Simulation summary

At the PBEsol on HSE06 bands level, holes in rutile SnO₂ shows a total density-of-states effective mass at room temperature of 1.5 m_e, an effective DOS N_eff (T = 300 K) of 4.5 ×10¹⁹ per cm³, a model-predicted Seebeck coefficient α at a doping level of 1e18 cm⁻³ and T = 300 K of 490 uV/K, a modeled maximum power factor at room temperature of 3.9 μW/(cm K²), an electronic contribution to the dielectric constant of 4.00 and a static dielectric constant of 11.9.